First-principles data

When HfN₃Ta₂ [P-6m2] is calculated with PBE, the unit-cell volume (12 atoms) is 135.5 Å³.

When PbThO3 [P4/nmm] is calculated with r²SCANh, the unit cell volume (10 atoms) is 172.4 Å³ and the volume per atom is 17.24 Å³.

When C₂InPbTa₄ [Amm2] is calculated with r2SCAN, the cell volume (16 atoms) is 254.9 Å³.

When millerite (NiS) is calculated with r2SCAN, the conventional cell volume (hexagonal axes) is 251.3 Å³, the number of formula units Z is 9 and the volume per atom is 13.96 Å³.

When CaI₄Tl₂ [C2/m] is calculated with PBEsol, the unit-cell volume is 558.5 Å³ and the number of atoms in the cell is 14.

We ran r²SCAN+rVV10 on BCTa₄ [P4/mbm] and found that its unit-cell volume is 315.5 Å³, its number of formula units Z is 4 and its volume per atom is 13.15 Å³.

When BaPbO3 [R-3] is calculated with HSE06, the cell volume V (hexagonal axes, 30 atoms) is 519.1 Å³.

When Ag₃LiO₂ [R-3m] is calculated with MACE-MPA-0 (machine-learned potential), the cell volume V (hexagonal axes, 18 atoms) is 309.1 Å³ and the volume per atom is 17.17 Å³.

We ran r²SCAN+D3(BJ) on LiNaSc₂Te₄ [I-4] and found that its volume of the conventional unit cell (16 atoms) is 567.6 Å³ and its volume per atom is 35.48 Å³.

When Ba2Zn3Ga [Pmm2] is calculated with HSE06, the volume of the unit cell is 175.6 Å³ and the number of atoms in the cell is 6.

We ran r2SCAN on Mg₂Sn₇Te₁₀ [P-3m1] and found that its unit cell volume (Z = 1) is 631.8 Å³.

We ran optPBE-vdW on ZnBiI [Cmcm] and found that its volume of the unit cell (Z = 4) is 459.1 Å³ and its volume per atom is 38.26 Å³.